r2SCAN+U run on MgMn6(PO4)6 (P1) finished: total magnetic moment per formula unit = 0.00 μB
r²SCAN run on Sc2MoN3 (P6_3/mmc) finished: total spin moment per formula unit = 0.00 μB
r²SCAN run on cobalt(III) phosphate (CoPO4) (Cmcm) finished: net magnetic moment per formula unit = 0.00 μB
r²SCAN run on Li5ScS4 (R3m) finished: net magnetic moment = 0.00 μB per formula unit